First-principles data

With DFT-PBEsol, we obtain for antifluorite Rb2Se (Fm-3m) (+1.5% biaxial strain in the (001) plane) a bulk modulus K of 14 GPa. With DFT-PBEsol, we obtain for A15 V3Pt a minimum optical phonon frequency ω_min at the Γ point (imaginary modes negative) of 92.64 1/cm.